Simulation summary

Pb2V (Fddd) by DFT-PBEsol -> unit-cell volume 1037 Å³, number of atoms in the cell 48, volume per atom 21.60 Å³
Zr2AgAl3 (R-3m) by r2SCAN+SOC -> unit-cell volume (hexagonal axes) 321.0 Å³, number of formula units Z 3
Nb8TiCrO7 (P4/mmm) by DFT-PBEsol -> unit-cell volume 212.8 Å³, number of formula units Z 1, volume per atom 12.52 Å³
AlRu2Ge (Pmma) by DFT (r2SCAN) -> unit-cell volume (Z = 2) 107.0 Å³, volume per atom 13.37 Å³
Sr6AlGa3As8 (P1) by PET-OMAD-S+D3(BJ) (machine-learned potential) -> unit-cell volume (18 atoms) 453.1 Å³
SnAl2MgO6 (R3) by hybrid DFT (HSE06) -> unit-cell volume (hexagonal axes) 290.3 Å³, number of atoms in the cell 30, volume per atom 9.676 Å³
Nb2Ta3B6 (Cmmm) by DFT (r2SCAN) -> unit-cell volume 235.4 Å³, number of atoms in the cell 22
Sr4Te3Se (Pm-3m) by DFT (LDA) -> unit-cell volume (8 atoms) 266.5 Å³